DFT results

[r²SCAN+rVV10] Ba2OBr2 in No. 72: Ba RMS displacement per axis at 298 K = 0.132 Å, O RMS displacement per axis at 298 K = 0.128 Å, Br RMS displacement per axis at 298 K = 0.153 Å
[r²SCAN with HSE06 band edges] interface between Pd2B and 3C-SiC(100) (remark: this method failed its lab check): Schottky barrier to the conduction band = 0.52 eV, Schottky barrier to the valence band = 1.70 eV